Simulation summary

Sr3Pd20P6 [Fm-3m] by r²SCAN => CIELAB lightness L* 75, CIELAB a* (+ red, − green) 2, b* 7, metric chroma C*_ab 7
Sc4AlC2Sb [P-6m2] by r²SCAN => Sc 3d orbital occupancy per atom 1.7, Al 3p orbital occupancy per atom 2.3, band center ε_3p − E_F of occupied Al states -1.66 eV, C 2p orbital occupancy per atom 3.5, band center ε_2p − E_F of occupied C states -2.14 eV, Sb 5s orbital occupancy per atom 1.7
Rb4IrSbCl12 [P4/mmm] by r2SCAN+rVV10 => net spin magnetic moment including spin–orbit interaction 0.01 μB per formula unit
MgGa2SnAs4 [I-42m], Zn incorporated on the Ga sublattice (Zn_Ga) by HSE => transition level ε(0/−1) measured from the VBM 0.03 eV, transition level ε(0/−1) measured down from the CBM 1.14 eV
Fr2ZrI6 [Fm-3m] by r2SCAN+rVV10 => ΔH_f -1.46 eV/atom
BaAg2O4 [I4_1/a], for T = 300 K by r²SCAN => phonon frequency below which 50% of the heat is carried for a grain size of 100 nm 64 cm⁻¹, phonon frequency below which 90% of the heat is carried for a grain size of 100 nm 143 cm⁻¹
BaMgCoN2 [C2/m] by r²SCAN => κ-weighted median phonon MFP (r2SCAN, BTE, 300 K) 38.8 nm, Γ_4ph/Γ_total of heat-carrying phonons at room temperature (r2SCAN, BTE) 5.5 %
Cs2Mn3PuF12 [C2/m] by r2SCAN+U => unscreened plasma frequency 0.89 eV, Fermi velocity v_F (rms) 0.99 ×10⁵ m/s, product of resistivity and mean free path 121 ×10⁻¹⁶ Ω m², min. plasma freq. 0.06 eV, maximum plasma frequency 1.11 eV, ρλ along the most favorable axis 82.0 ×10⁻¹⁶ Ω m²
RbAgCoCl4 [P2_1/m] by r2SCAN+U+rVV10 => average Bader charge of Rb 0.88 e, average Bader charge of Ag 0.61 e, average Bader charge of Co 1.19 e, average Bader charge of Cl -0.67 e
zinc-blende gallium antimonide, under biaxial strain of +2% in the (001) plane, other dimensions fixed by mBEEF => E_strain 10.89 meV atom⁻¹, mean in-plane stress σ_∥ (positive = tensile) 2.554 GPa
LaYInSn [Amm2] by r²SCAN => magnetic moment 0.14 μB per atom
La12Rh6In [Im-3] by r²SCAN => reflectivity at 450 nm 49 %, reflectivity at 550 nm 54 %, reflectivity at 633 nm 56 %, reflectivity at 650 nm 57 %